Calculated properties

Ca1 P2 Sn2 [R-3m, no. 166]; r2SCAN+rVV10; interband threshold energy E_ib: 0.53 eV; solar absorptivity of the opaque material: 55 %; visible light transmittance of a 10 nm film: 28 %; bandwidth of hyperbolic dispersion: 0.00 eV; mean interband ε″ (800–2500 nm): 6.8